rhombohedral potassium osmium fluoride (KOsF6) in R-3 / DFT-r2SCAN / conventional cell volume (hexagonal axes, Z = 3): 351.1 Å³
rhombohedral AlGa2BAs4 in R3m / GFN1-xTB (tight binding) / unit cell volume (hexagonal axes): 495.7 Å³ / number of atoms in the cell: 24
orthorhombic MgCa2Te2S in Immm / SevenNet-0 (machine-learned potential) / volume of the unit cell (12 atoms): 338.3 Å³ / volume per atom: 28.19 Å³
monoclinic Ba-Au-Bi compound BaAu2Bi2 in P21/m / DFT-r2SCAN / volume of the conventional unit cell (10 atoms): 289.2 Å³ / volume per atom: 28.92 Å³
triclinic C4H8N2O2Se in P-1 / HSE06+D3 / volume of the unit cell: 336.0 Å³ / number of formula units Z: 2
alpha-PbO2-type SnO2 / DFT-r2SCAN / unit cell volume (Z = 4): 142.4 Å³
cubic niobium silicide (NbSi) in P213 / r2SCAN+rVV10 / volume of the conventional unit cell: 127.6 Å³ / number of formula units Z: 4 / volume per atom: 15.95 Å³
orthorhombic lithium nickel manganese oxide (Li2Ni5MnO8) in Immm / r2SCAN+U / volume of the unit cell: 285.8 Å³ / number of atoms in the cell: 32 / volume per atom: 8.930 Å³
orthorhombic radium magnesium sulfide (RaMg2S3) in Immm / DFT-r2SCAN / unit cell volume: 287.0 Å³ / number of formula units Z: 2
orthorhombic Mg-Rh-Ag compound Mg3Rh2Ag2 in Cmmm / DFT-r2SCAN / unit cell volume: 230.6 Å³ / number of atoms in the cell: 14
monoclinic Pd3Te3Se in Cm / rVV10 / cell volume V: 666.1 Å³ / number of formula units Z: 4
Na2Pa2USe6 in C2/m / r2SCAN+rVV10 / conventional cell volume: 612.0 Å³ / number of atoms in the cell: 22
tetragonal Ni-Cu-Ag-Zn compound NiCu4Ag2Zn in P4/mmm / MACE-MPA-0 (machine-learned potential) / unit cell volume: 109.1 Å³ / number of formula units Z: 1
monoclinic Zn2Pb3SeSTe3 in Cm / DFT-r2SCAN / conventional cell volume (Z = 2): 643.4 Å³
orthorhombic ordered Zr0.5Ti0.5O2 in Pmmn / DFT (LDA) / volume of the conventional unit cell (12 atoms): 120.6 Å³
rhombohedral HgGeO3 in R32 / DFT (LDA) / cell volume V (hexagonal axes, Z = 6): 340.7 Å³